Simulation summary

Pb3HgS4 [P-43m] by PBEsol => unit cell volume 258.6 Å³, number of atoms in the cell 8, volume per atom 32.33 Å³
cubic perovskite lead zirconium oxide by PBE => unit cell volume (5 atoms) 73.42 Å³
SiGe3 [#186] by PBE => cell volume 182.5 Å³, number of formula units Z 2
Mo2Ba3O9 [#166] by HSE06 => unit cell volume (hexagonal axes, Z = 3) 591.4 Å³
Mo2LaGe2C [#123] by HSE12s => unit cell volume (Z = 1) 100.2 Å³, volume per atom 16.71 Å³
Pb2Cd2S3Se [R3m] by MACE-MPA-0+D3(BJ) (machine-learned potential) => unit cell volume (hexagonal axes) 561.8 Å³, number of formula units Z 3
Cu2GeSTe2 [#44] by PET-MAD-S 1.6 (machine-learned potential) => unit cell volume 286.1 Å³, number of atoms in the cell 12
CoTa5Si2 [#115] by PET-OMat-S (machine-learned potential) => unit cell volume 127.3 Å³, number of atoms in the cell 8, volume per atom 15.92 Å³
IrSrNaH6 [#156] by TM => unit cell volume (9 atoms) 98.78 Å³
gurimite (barium orthovanadate) by revTPSS => volume of the conventional unit cell (hexagonal axes) 619.2 Å³, number of formula units Z 3
ZnAl2O4 [Cmcm] by PBEsol => cell volume V 243.4 Å³, number of formula units Z 4, volume per atom 8.693 Å³
Al2CdPt3 [#191] by r2SCAN => volume of the conventional unit cell (6 atoms) 107.6 Å³, volume per atom 17.93 Å³
cadmium silicon phosphide (CdSiP2) [#122] by r2SCAN => cell volume 339.9 Å³, number of atoms in the cell 16, volume per atom 21.24 Å³
Al3NiNb2 [#166] by r2SCAN => unit-cell volume (hexagonal axes) 266.7 Å³, number of atoms in the cell 18, volume per atom 14.82 Å³
copper(III) fluoride (CuF3) [#167] by vdW-DF2 => volume of the unit cell (hexagonal axes, Z = 6) 298.3 Å³, volume per atom 12.43 Å³
ordered AuBr0.5I0.5 [#101] by rVV10 => conventional cell volume 243.7 Å³, number of atoms in the cell 8